{"compound": "LaTaO4", "space_group": "Cmc21", "method": "HISS", "calculated Eg (direct) [eV]": 5.823}
{"compound": "cubic Ba₂MnUO₆", "space_group": "Fm3̄m", "system": "(210) slab, outermost layer O (out of Ba₂O₂), subsurface MnUO₃ (out of MnUO₄) and Ba₂O₂, from the bulk band edges", "method": "DFT-HSE06", "surface EA [eV]": 2.2}